DFT results

## CdHgTe2 (I-42d)
r²SCAN+rVV10 shifted to the HSE06 gap results
long-wavelength limit of the optical refractive index n_∞: 3.08
optical dielectric constant: 9.48
refractive index at a wavelength of 589 nm: 3.40
optical anisotropy Δn in the long-wavelength limit: 0.000
double refraction for 589 nm light: 0.010
lowest photon energy with direct absorption coefficient α_dir ≥ 1 μm⁻¹: 0.79 eV

## ε-FeO2H (Pmn21)
r²SCAN+U results
phonon free energy at 50 K: 130 meV/atom
phonon free energy at 100 K: 130 meV/atom
phonon free energy at 200 K: 125 meV/atom
phonon free energy at 298 K: 114 meV/atom
phonon free energy at 600 K: 53 meV/atom
phonon free energy at 1000 K: -77 meV/atom

## Ag2RuLa3 (Immm)
r²SCAN results
resistivity–mean free path product along the worst axis: 21.4 ×10⁻¹⁶ Ω m²

## Al3PtPdNiZr3 (P-6)
r²SCAN results
elastic stiffness C11: 248 GPa
elastic stiffness C12: 88.5 GPa
elastic stiffness C13: 127 GPa
elastic stiffness C33: 205 GPa
elastic stiffness C44: 94.7 GPa